| Crystal | Space group | Theory | B0 [GPa] |
|---|---|---|---|
| trigonal NbTi2C2N | P3m1, No. 156 | MACE-MPA-0 (machine-learned potential) | 287 |
| hexagonal Ba3V2Se3S4 | P6_3, No. 173 | r²SCAN+rVV10 | 36 |